First-principles data

crystal, symmetry, case, method, remark, result
ordered Ge0.3Si0.7, Cm, "v_Si[0] (site 7 of 7), simulation box of 30 atoms", LDA, -, calculated HOMO-LUMO energy gap ΔE_HL 0.000 eV
Ge9Si, Cm, "neutral Ge vacancy (site 5 of 9), 30-atom cell", HSEsol, "doubtful: the moment doesn't fit the electron count, so bands are partly filled on this k-mesh", calculated HOMO-LUMO energy gap ΔE_HL 0.000 eV; total magnetization of the cell 1 Bohr magnetons; largest on-site spin moment 0.125 Bohr magnetons
TiSi6C7, R3m, "Al_Si (site 6 of 6), 16.7% Al-doped", r²SCAN+rVV10, -, calculated HOMO-LUMO energy gap ΔE_HL 0.000 eV
Janus SnSSe, -, "Sn_Se[0], simulation box of 27 atoms", LDA, -, calculated HOMO-LUMO energy gap ΔE_HL 0.000 eV
Cd2SeTe, R3m, -, PBEsol, -, calculated HOMO-LUMO energy gap ΔE_HL 0.148 eV
24R-SiC, R3m, "In substituting for Si (site 6 of 8), 12.5% In", LDA, -, calculated HOMO-LUMO energy gap ΔE_HL 0.000 eV
galena (PbS), Fm-3m, "v_S[0], simulation box of 32 atoms", PBEsol, -, calculated HOMO-LUMO energy gap ΔE_HL 0.000 eV
MoSeTe, P-6m2, "Bi substituting for Te, 1 in 8", PBE+D3(BJ), -, calculated HOMO-LUMO energy gap ΔE_HL 0.000 eV